First-principles data

LaTl [Cmcm], no spin
functional: r²SCAN
D_calc: 8.56 g/cm^3
cohesive energy E_c: 3.54 eV per atom
N(E_F): 1.022 per eV per atom

LuCo2 [I41/amd], double counting: fixed, kelvin: 600
functional: PBEsol+DMFT at 600 K with a fixed double counting
spectral weight on magnetic ions normalised to the total at the poorer edge of the DMFT energy gap, assigned 0 if there is no gap or a broad band sets it: 0.0 %